Calculated properties

Task: estimate the r²SCAN+rVV10 with HSE06 band edges result for V_Cd in Cd2Sn2SbP3 (C2, monoclinic) (remark: further charges may be stable).
Answer: zero-phonon line for electron capture in charge state -1 0.50 eV, lattice reorganization energy λ (e⁻ capture, initial q = -1) 0.15 eV, mean energy of the phonons coupled to electron capture by a center of charge -1 21 meV, lower bound on the electron–phonon coupling strength (Huang–Rhys S) for electron capture at defect charge -1 7.1, classical nonradiative multiphonon (NMP) barrier for electron capture in charge state -1 0.22 eV and free-to-bound emission peak (radiative electron capture, initial q = -1) 0.36 eV

Task: estimate the r²SCAN with HSE06 band edges result for As vacancy in ZnGa2SiAs4 (I-42m).
Answer: zero-phonon line for electron capture in charge state 0 0.86 eV, lattice reorganization energy λ (e⁻ capture, initial q = 0) 0.33 eV, mean energy of the phonons coupled to electron capture by a center of charge 0 25 meV, lower bound on the electron–phonon coupling strength (Huang–Rhys S) for electron capture at defect charge 0 13.2, classical nonradiative multiphonon (NMP) barrier for electron capture in charge state 0 0.21 eV and free-to-bound emission peak (radiative electron capture, initial q = 0) 0.53 eV

Q: What does r²SCAN with HSE06 band edges give for Eu_Ca in Li4Ca2MgSi2N6 (C2/m, monoclinic)?
A: The zero-phonon line for electron capture in charge state +1 is 2.54 eV, the lattice reorganization energy λ (e⁻ capture, initial q = +1) is 0.58 eV, the mean energy of the phonons coupled to electron capture by a center of charge +1 is 77 meV, the lower bound on the electron–phonon coupling strength (Huang–Rhys S) for electron capture at defect charge +1 is 7.5, the classical nonradiative multiphonon (NMP) barrier for electron capture in charge state +1 is 1.67 eV and the free-to-bound emission peak (radiative electron capture, initial q = +1) is 1.96 eV.

Q: What does r²SCAN with HSE06 band edges give for N_O in yttrium oxytungstate (Y2WO6) (P212121, orthorhombic) (site 4a at 0.18 0.64 0.82) (remark: further charges may be stable)?
A: The zero-phonon line for electron capture in charge state 0 is 2.83 eV, the lattice reorganization energy λ (e⁻ capture, initial q = 0) is 1.48 eV, the mean energy of the phonons coupled to electron capture by a center of charge 0 is 50 meV, the lower bound on the electron–phonon coupling strength (Huang–Rhys S) for electron capture at defect charge 0 is 29.5, the classical nonradiative multiphonon (NMP) barrier for electron capture in charge state 0 is 0.31 eV and the free-to-bound emission peak (radiative electron capture, initial q = 0) is 1.35 eV.

Task: estimate the HSE06 hybrid DFT result for V_La in rhombohedral perovskite lanthanum aluminium oxide.
Answer: zero-phonon line for electron capture in charge state -2 4.57 eV, lattice reorganization energy λ (e⁻ capture, initial q = -2) 1.24 eV, mean energy of the phonons coupled to electron capture by a center of charge -2 64 meV, lower bound on the electron–phonon coupling strength (Huang–Rhys S) for electron capture at defect charge -2 19.3, classical nonradiative multiphonon (NMP) barrier for electron capture in charge state -2 2.24 eV and free-to-bound emission peak (radiative electron capture, initial q = -2) 3.33 eV

Task: estimate the r²SCAN with HSE06 band edges result for V_N in SrMg2N2 (P-3m1, trigonal) (remark: further charges may be stable).
Answer: zero-phonon line for electron capture in charge state +2 1.80 eV, lattice reorganization energy λ (e⁻ capture, initial q = +2) 0.60 eV, mean energy of the phonons coupled to electron capture by a center of charge +2 48 meV, lower bound on the electron–phonon coupling strength (Huang–Rhys S) for electron capture at defect charge +2 12.6, classical nonradiative multiphonon (NMP) barrier for electron capture in charge state +2 0.60 eV and free-to-bound emission peak (radiative electron capture, initial q = +2) 1.20 eV

Task: estimate the r²SCAN with HSE06 band edges result for In on Y's site in YIn3S6 (P21/m).
Answer: zero-phonon line (ZPL) for hole capture at q = -1 1.47 eV, reorganization energy for hole capture by the q = -1 defect 0.32 eV, avg. phonon energy (h⁺ capture at q = -1) 28 meV, S (Huang–Rhys, lower bound) for h⁺ capture at q = -1 11.5, classical nonradiative hole-trapping barrier (defect charge -1 before capture) 1.01 eV and peak emission energy E_em for hole capture at charge -1 (if radiative) 1.14 eV

Task: estimate the r²SCAN with HSE06 band edges result for Fe_Zr in cubic zirconium oxide sulfide.
Answer: zero-phonon line (ZPL) for hole capture at q = -2 2.38 eV, reorganization energy for hole capture by the q = -2 defect 0.40 eV, avg. phonon energy (h⁺ capture at q = -2) 50 meV, S (Huang–Rhys, lower bound) for h⁺ capture at q = -2 8.0, classical nonradiative hole-trapping barrier (defect charge -2 before capture) 2.43 eV and peak emission energy E_em for hole capture at charge -2 (if radiative) 1.98 eV

Q: What does r²SCAN+rVV10 with HSE06 band edges give for Te_Cd in hexagonal cadmium(II) telluride?
A: The zero-phonon line for electron capture in charge state +1 is 1.20 eV, the lattice reorganization energy λ (e⁻ capture, initial q = +1) is 0.44 eV, the mean energy of the phonons coupled to electron capture by a center of charge +1 is 14 meV, the lower bound on the electron–phonon coupling strength (Huang–Rhys S) for electron capture at defect charge +1 is 32.3, the classical nonradiative multiphonon (NMP) barrier for electron capture in charge state +1 is 0.33 eV and the free-to-bound emission peak (radiative electron capture, initial q = +1) is 0.76 eV.

Q: What does r²SCAN with HSE06 band edges give for La_Ca in CaZrV2O8 (I-4m2, tetragonal) (remark: further charges may be stable)?
A: The zero-phonon line (ZPL) for hole capture at q = 0 is 3.52 eV, the reorganization energy for hole capture by the q = 0 defect is 0.96 eV, the avg. phonon energy (h⁺ capture at q = 0) is 91 meV, the S (Huang–Rhys, lower bound) for h⁺ capture at q = 0 is 10.6, the classical nonradiative hole-trapping barrier (defect charge 0 before capture) is 1.71 eV and the peak emission energy E_em for hole capture at charge 0 (if radiative) is 2.56 eV.

Task: estimate the r²SCAN+rVV10 with HSE06 band edges result for Ga_Ge in BaGeSiS4 (P21/m, monoclinic).
Answer: zero-phonon line for electron capture in charge state 0 1.88 eV, lattice reorganization energy λ (e⁻ capture, initial q = 0) 0.82 eV, mean energy of the phonons coupled to electron capture by a center of charge 0 30 meV, lower bound on the electron–phonon coupling strength (Huang–Rhys S) for electron capture at defect charge 0 27.4, classical nonradiative multiphonon (NMP) barrier for electron capture in charge state 0 0.34 eV and free-to-bound emission peak (radiative electron capture, initial q = 0) 1.06 eV

Q: What does r²SCAN with HSE06 band edges give for interstitial O in SrAl2O4 (P21)?
A: The zero-phonon line (ZPL) for hole capture at q = -2 is 3.03 eV, the reorganization energy for hole capture by the q = -2 defect is 1.42 eV, the avg. phonon energy (h⁺ capture at q = -2) is 44 meV, the S (Huang–Rhys, lower bound) for h⁺ capture at q = -2 is 32.4, the classical nonradiative hole-trapping barrier (defect charge -2 before capture) is 0.46 eV and the peak emission energy E_em for hole capture at charge -2 (if radiative) is 1.61 eV.

Q: What does r²SCAN with HSE06 band edges give for Bi_i in Bi6SeO12 (R-3, rhombohedral) (remark: further charges may be stable)?
A: The zero-phonon line for electron capture in charge state +2 is 2.06 eV, the lattice reorganization energy λ (e⁻ capture, initial q = +2) is 0.64 eV, the mean energy of the phonons coupled to electron capture by a center of charge +2 is 54 meV, the lower bound on the electron–phonon coupling strength (Huang–Rhys S) for electron capture at defect charge +2 is 11.9, the classical nonradiative multiphonon (NMP) barrier for electron capture in charge state +2 is 0.78 eV and the free-to-bound emission peak (radiative electron capture, initial q = +2) is 1.41 eV.

Q: What does r²SCAN with HSE06 band edges give for H_i in Sm2CoScO6 (P21/c, monoclinic)?
A: The zero-phonon line (ZPL) for hole capture at q = 0 is 3.01 eV, the reorganization energy for hole capture by the q = 0 defect is 1.08 eV, the avg. phonon energy (h⁺ capture at q = 0) is 73 meV, the S (Huang–Rhys, lower bound) for h⁺ capture at q = 0 is 14.7, the classical nonradiative hole-trapping barrier (defect charge 0 before capture) is 0.86 eV and the peak emission energy E_em for hole capture at charge 0 (if radiative) is 1.93 eV.

Q: What does r²SCAN+rVV10 with HSE06 band edges give for V_H in CaBr2·6H2O (P321, trigonal) (site 6g at 0.1 0.42 0.1)?
A: The zero-phonon line for electron capture in charge state 0 is 4.29 eV, the lattice reorganization energy λ (e⁻ capture, initial q = 0) is 2.24 eV, the mean energy of the phonons coupled to electron capture by a center of charge 0 is 70 meV, the classical nonradiative multiphonon (NMP) barrier for electron capture in charge state 0 is 0.47 eV, the free-to-bound emission peak (radiative electron capture, initial q = 0) is 2.04 eV and the emission bandwidth at room temperature for electron capture by a center of charge 0 is 1.00 eV.

Task: estimate the r²SCAN with HSE06 band edges result for P_i in BaSi7P10 (P1, triclinic) (remark: further charges may be stable).
Answer: zero-phonon line for electron capture in charge state +3 0.77 eV, lattice reorganization energy λ (e⁻ capture, initial q = +3) 0.25 eV, mean energy of the phonons coupled to electron capture by a center of charge +3 29 meV, lower bound on the electron–phonon coupling strength (Huang–Rhys S) for electron capture at defect charge +3 8.5, classical nonradiative multiphonon (NMP) barrier for electron capture in charge state +3 0.28 eV and free-to-bound emission peak (radiative electron capture, initial q = +3) 0.52 eV

Q: What does r²SCAN+rVV10 with HSE06 band edges give for N_Se in Mg2CdSeS2 (Cmc21, orthorhombic)?
A: The zero-phonon line for electron capture in charge state 0 is 2.45 eV, the lattice reorganization energy λ (e⁻ capture, initial q = 0) is 0.70 eV, the mean energy of the phonons coupled to electron capture by a center of charge 0 is 33 meV, the lower bound on the electron–phonon coupling strength (Huang–Rhys S) for electron capture at defect charge 0 is 21.0, the classical nonradiative multiphonon (NMP) barrier for electron capture in charge state 0 is 1.10 eV and the free-to-bound emission peak (radiative electron capture, initial q = 0) is 1.75 eV.

Q: What does r²SCAN with HSE06 band edges give for V_Sc in ScAlTeO6 (P-31c, trigonal)?
A: The zero-phonon line for electron capture in charge state -2 is 3.16 eV, the lattice reorganization energy λ (e⁻ capture, initial q = -2) is 1.29 eV, the mean energy of the phonons coupled to electron capture by a center of charge -2 is 72 meV, the lower bound on the electron–phonon coupling strength (Huang–Rhys S) for electron capture at defect charge -2 is 17.9, the classical nonradiative multiphonon (NMP) barrier for electron capture in charge state -2 is 0.68 eV and the free-to-bound emission peak (radiative electron capture, initial q = -2) is 1.88 eV.

Task: estimate the r²SCAN with HSE06 band edges result for Li_Zn in dizinc stannate (Zn2SnO4) (Cmmm, orthorhombic) (remark: further charges may be stable).
Answer: zero-phonon line for electron capture in charge state 0 1.40 eV, lattice reorganization energy λ (e⁻ capture, initial q = 0) 0.92 eV, mean energy of the phonons coupled to electron capture by a center of charge 0 49 meV, lower bound on the electron–phonon coupling strength (Huang–Rhys S) for electron capture at defect charge 0 18.6 and classical nonradiative multiphonon (NMP) barrier for electron capture in charge state 0 0.06 eV

Task: estimate the r²SCAN+rVV10 with HSE06 band edges result for Sb on Sn's site in BaZnSnS4 (Fdd2) (site 16b at 0.11 0.38 0.75).
Answer: zero-phonon line (ZPL) for hole capture at q = 0 1.82 eV, reorganization energy for hole capture by the q = 0 defect 0.70 eV, avg. phonon energy (h⁺ capture at q = 0) 29 meV, S (Huang–Rhys, lower bound) for h⁺ capture at q = 0 24.2, classical nonradiative hole-trapping barrier (defect charge 0 before capture) 0.45 eV and peak emission energy E_em for hole capture at charge 0 (if radiative) 1.12 eV

Q: What does r²SCAN+rVV10 with HSE06 band edges give for Te_i in In2TeSe2 (I41md, tetragonal) (remark: further charges may be stable)?
A: The zero-phonon line for electron capture in charge state +2 is 1.52 eV, the lattice reorganization energy λ (e⁻ capture, initial q = +2) is 0.86 eV, the mean energy of the phonons coupled to electron capture by a center of charge +2 is 10 meV, the lower bound on the electron–phonon coupling strength (Huang–Rhys S) for electron capture at defect charge +2 is 88.7, the classical nonradiative multiphonon (NMP) barrier for electron capture in charge state +2 is 0.12 eV and the free-to-bound emission peak (radiative electron capture, initial q = +2) is 0.66 eV.

Task: estimate the r²SCAN with HSE06 band edges result for V_Zr in PZT 25/75 (Pb4ZrTi3O12) (I4mm, tetragonal) (remark: further charges may be stable).
Answer: zero-phonon line for electron capture in charge state 0 2.79 eV, lattice reorganization energy λ (e⁻ capture, initial q = 0) 0.77 eV, mean energy of the phonons coupled to electron capture by a center of charge 0 110 meV, classical nonradiative multiphonon (NMP) barrier for electron capture in charge state 0 1.31 eV, free-to-bound emission peak (radiative electron capture, initial q = 0) 2.01 eV and emission bandwidth at room temperature for electron capture by a center of charge 0 0.70 eV

Task: estimate the r²SCAN with HSE06 band edges result for Nb on Mo's site in In2MoO6 (P42/mnm).
Answer: zero-phonon line for electron capture in charge state 0 1.54 eV, lattice reorganization energy λ (e⁻ capture, initial q = 0) 0.93 eV, mean energy of the phonons coupled to electron capture by a center of charge 0 47 meV, lower bound on the electron–phonon coupling strength (Huang–Rhys S) for electron capture at defect charge 0 20.0, classical nonradiative multiphonon (NMP) barrier for electron capture in charge state 0 0.10 eV and free-to-bound emission peak (radiative electron capture, initial q = 0) 0.60 eV

Q: What does r²SCAN with HSE06 band edges give for La_Y in diyttrium tricarbonate (Y2(CO3)3) (I213, cubic)?
A: The zero-phonon line (ZPL) for hole capture at q = -2 is 6.20 eV, the reorganization energy for hole capture by the q = -2 defect is 3.33 eV, the avg. phonon energy (h⁺ capture at q = -2) is 52 meV, the peak emission energy E_em for hole capture at charge -2 (if radiative) is 2.87 eV and the luminescence band width at room temperature for capture of a hole by the defect with charge -2 is 1.12 eV.

Q: What does r²SCAN with HSE06 band edges give for Sb_Ge in scheelite hafnium germanate (remark: further charges may be stable)?
A: The zero-phonon line (ZPL) for hole capture at q = -1 is 4.12 eV, the reorganization energy for hole capture by the q = -1 defect is 1.09 eV, the avg. phonon energy (h⁺ capture at q = -1) is 77 meV, the S (Huang–Rhys, lower bound) for h⁺ capture at q = -1 is 14.2 and the peak emission energy E_em for hole capture at charge -1 (if radiative) is 3.03 eV.

Q: What does r²SCAN with HSE06 band edges give for Ga vacancy in spinel ZnGa2O4 (Fd-3m)?
A: The zero-phonon line for electron capture in charge state -2 is 1.76 eV, the lattice reorganization energy λ (e⁻ capture, initial q = -2) is 1.07 eV, the mean energy of the phonons coupled to electron capture by a center of charge -2 is 55 meV, the lower bound on the electron–phonon coupling strength (Huang–Rhys S) for electron capture at defect charge -2 is 19.6, the classical nonradiative multiphonon (NMP) barrier for electron capture in charge state -2 is 0.11 eV and the free-to-bound emission peak (radiative electron capture, initial q = -2) is 0.69 eV.

Q: What does r²SCAN with HSE06 band edges give for vanadium substituting for molybdenum in scheelite-type barium molybdate(VI) (I41/a, tetragonal)?
A: The zero-phonon line for electron capture in charge state 0 is 3.63 eV, the lattice reorganization energy λ (e⁻ capture, initial q = 0) is 0.98 eV, the mean energy of the phonons coupled to electron capture by a center of charge 0 is 59 meV, the lower bound on the electron–phonon coupling strength (Huang–Rhys S) for electron capture at defect charge 0 is 16.5, the classical nonradiative multiphonon (NMP) barrier for electron capture in charge state 0 is 1.79 eV and the free-to-bound emission peak (radiative electron capture, initial q = 0) is 2.65 eV.

Q: What does r²SCAN+rVV10 with HSE06 band edges give for interstitial Bi in LaBi3Se6 (P21/m) (remark: further charges may be stable)?
A: The zero-phonon line (ZPL) for hole capture at q = +2 is 0.93 eV, the reorganization energy for hole capture by the q = +2 defect is 0.36 eV, the avg. phonon energy (h⁺ capture at q = +2) is 12 meV, the S (Huang–Rhys, lower bound) for h⁺ capture at q = +2 is 28.7, the classical nonradiative hole-trapping barrier (defect charge +2 before capture) is 0.23 eV and the peak emission energy E_em for hole capture at charge +2 (if radiative) is 0.57 eV.

Task: estimate the r²SCAN with HSE06 band edges result for F_O in coesite (silicon(IV) oxide) (C2/c, monoclinic) (site 8f at 0.21 0.46 0.98).
Answer: zero-phonon line (ZPL) for hole capture at q = 0 5.29 eV, reorganization energy for hole capture by the q = 0 defect 2.58 eV, avg. phonon energy (h⁺ capture at q = 0) 64 meV, S (Huang–Rhys, lower bound) for h⁺ capture at q = 0 40.4, classical nonradiative hole-trapping barrier (defect charge 0 before capture) 0.71 eV and peak emission energy E_em for hole capture at charge 0 (if radiative) 2.71 eV

Task: estimate the DD-RSH-CAM result for Sn_Nb in rhombohedral lithium metaniobate (R3c, rhombohedral) (remark: further charges may be stable).
Answer: zero-phonon line for electron capture in charge state 0 4.17 eV, lattice reorganization energy λ (e⁻ capture, initial q = 0) 1.60 eV, mean energy of the phonons coupled to electron capture by a center of charge 0 55 meV, lower bound on the electron–phonon coupling strength (Huang–Rhys S) for electron capture at defect charge 0 29.1, classical nonradiative multiphonon (NMP) barrier for electron capture in charge state 0 1.04 eV and free-to-bound emission peak (radiative electron capture, initial q = 0) 2.57 eV

Task: estimate the r²SCAN with HSE06 band edges result for V_N in Hf2ON2 (P1, triclinic) (site 1a at 0.74 0.49 0.95).
Answer: zero-phonon line for electron capture in charge state +3 1.68 eV, lattice reorganization energy λ (e⁻ capture, initial q = +3) 0.70 eV, mean energy of the phonons coupled to electron capture by a center of charge +3 49 meV, lower bound on the electron–phonon coupling strength (Huang–Rhys S) for electron capture at defect charge +3 14.5, classical nonradiative multiphonon (NMP) barrier for electron capture in charge state +3 0.34 eV and free-to-bound emission peak (radiative electron capture, initial q = +3) 0.97 eV

Q: What does r²SCAN with HSE06 band edges give for F_O in aluminium orthovanadate (AlVO4) (C2/m, monoclinic) (site 4i at 0.14 0 0.01) (remark: further charges may be stable)?
A: The zero-phonon line (ZPL) for hole capture at q = 0 is 2.48 eV, the reorganization energy for hole capture by the q = 0 defect is 0.60 eV, the avg. phonon energy (h⁺ capture at q = 0) is 92 meV, the S (Huang–Rhys, lower bound) for h⁺ capture at q = 0 is 6.6, the classical nonradiative hole-trapping barrier (defect charge 0 before capture) is 1.46 eV and the peak emission energy E_em for hole capture at charge 0 (if radiative) is 1.87 eV.